compound  space group  system  theory  remark  result
Tl3Mg2US6  C2/m  -  r2SCAN meta-GGA  -  me*[100] 2.7 mₑ; me*[010] 3.4 mₑ; effective electron mass along c* 27 mₑ
SrRuGe3(001) surface  I4mm  -  r2SCAN meta-GGA  -  surface energy γ 1.08 J/m²
cubic VH2(111) with a rock-salt LaBi(100) overlayer  -  -  r²SCAN+rVV10  -  interface separation energy 1.04 J/m²; minimum distance across the interface d_min 2.35 Å; contact potential difference Φ(LaBi) − Φ(VH2) -0.702 eV
SrCaPd2Al4  Amm2  -  r2SCAN meta-GGA  -  unscreened plasma energy of the conduction electrons 4.61 eV; minimum principal-axis bare plasma energy ħω_p,min 3.80 eV; energy of the lowest plasmon mode 12.82 eV; −ε1/ε2 at 633 nm 0.47; solar absorptance of an opaque sample 39 %; visible light transmittance of a 10 nm film 41 %
Pb3Zr2TiO12  Pc  -  DD-RSH-CAM with spin-orbit coupling  -  computed difference between the lowest direct and fundamental band gaps (E_dir − Eg) in DD-RSH-CAM 0.00 eV
CrAl2  Pnma  -  r2SCAN meta-GGA  -  largest local spin moment inside an integration sphere 2.95 μB; E(best non-AM order) − E(best AM order) -177 meV per magnetic atom
ScZrMnSi2  C2/m  -  r²SCAN+SOC  -  magnetic anisotropy energy density 0.071 MJ/m³; anisotropy energy E_ani 0.037 meV per magnetic atom
La8InAl2  Immm  -  r2SCAN meta-GGA  -  unscreened plasma energy of the conduction electrons 2.35 eV; minimum principal-axis bare plasma energy ħω_p,min 2.30 eV; energy of the lowest plasmon mode 11.07 eV; −ε1/ε2 at 633 nm 0.42; solar absorptance of an opaque sample 34 %; visible light transmittance of a 10 nm film 20 %
α-quartz GeO2  P3121  aluminum-on-germanium substitution  r²SCAN with HSE06 band edges  -  acceptor ionization energy (-/0) 2.25 eV; trap depth Ec − Et (-/0) 3.21 eV
Ba3Sr3Sb4As2  P-62m  -  r²SCAN+rVV10 and r²SCAN  -  maximum longitudinal piezoelectric stress coefficient 0.08 C/m²; maximum longitudinal piezoelectric strain coefficient 2.7 pC/N; highest piezoelectric d constant for shear deformation 5.3 pC/N; hydrostatic piezoelectric strain coefficient (magnitude) 0.0 pC/N; maximum longitudinal g coefficient 30.0 mV m/N; max. thickness-mode k² 0.1 %
spinel ZnRh2O4(100) with a rock-salt MgO(100) overlayer  -  -  r²SCAN+rVV10  -  interface separation energy 1.49 J/m²; minimum distance across the interface d_min 2.00 Å; interface dipole barrier -0.606 eV
Sr2MgWO6  I4/m  interstitial H, in the growth that favours it most  r²SCAN with HSE06 band edges  further charges may be stable  formation energy with the Fermi level at midgap 0.66 eV
NiNTe  Immm  -  r²SCAN+rVV10  -  formation enthalpy -0.04 eV/atom
RbInGa2Br8  P-3  -  r²SCAN+rVV10 shifted to the HSE06 gap  -  photon energy at which the direct absorption coefficient reaches 1 μm⁻¹ 3.63 eV; computed optical absorption onset relative to Eg 0.03 eV; photon energy at which the direct absorption coefficient reaches 10 μm⁻¹ 4.00 eV; 589 nm absorption coefficient due to k-conserving transitions 0.00 per μm; maximum theoretical PV efficiency for a 0.5-micrometer-thick absorber (direct absorption only) 0.7 %
HfIrZnAl  F-43m  -  r2SCAN meta-GGA  -  E above hull 76 meV atom⁻¹; cohesive energy 5.35 eV/atom; density 12.29 g/cm3; formation energy per atom including spin-orbit coupling -0.710 eV/atom
Fe6Zn  R-3m  -  r2SCAN meta-GGA  -  density 7.98 g/cm3; energy relative to competing phases 21 meV atom⁻¹; cohesive energy 4.19 eV/atom; total density of states (TDOS) at EF 0.58 per eV per atom
Ca2Pd5Sn  I4mm  -  r2SCAN meta-GGA  -  density of states at the Fermi level 0.25 per eV per atom
HfAuZn11  C2/m  -  r2SCAN meta-GGA  -  principal component of the electric field gradient at the hafnium site -3.20 ×10²¹ V/m²; absolute value of the nuclear quadrupole coupling constant of hafnium 261 MHz; position of the highest-frequency peak in the hafnium NQR spectrum 54.1 MHz
KSmPdO3  C2/m  -  r2SCAN meta-GGA  4f levels left out  band gap pressure coefficient 6.5 meV/GPa; computed band gap volume deformation potential -0.47 eV; computed direct-gap volume deformation potential aV -0.83 eV; bulk modulus 72.4 GPa
GdSnO  P4/nmm  -  r2SCAN meta-GGA  -  mean atomic volume 20.9 Å³ per atom
ScZrCoRh  F-43m  -  r2SCAN meta-GGA  -  unscreened plasma energy of the conduction electrons 4.09 eV; energy of the lowest plasmon mode 13.22 eV; solar absorptance of an opaque sample 47 %; visible light transmittance of a 10 nm film 27 %; mean imaginary part of the interband dielectric function from 800 to 2500 nm 25
KAu2AsS4  I222  -  r²SCAN+rVV10  -  me* along c 0.94 mₑ; me*[010] 1.1 mₑ; me*[100] 2.1 mₑ
2H-MoS2  P63/mmc  oxygen-on-sulfur substitution adjacent to a chlorine-on-sulfur substitution  HSE06 hybrid DFT  -  total magnetization for charge state q = +1 0 μB; total magnetization for charge state q = 0 1 μB
CsRb3HFBr2  Pm  -  r2SCAN meta-GGA  doubtful  hole effective mass (harmonic mean over directions) 3.058 mₑ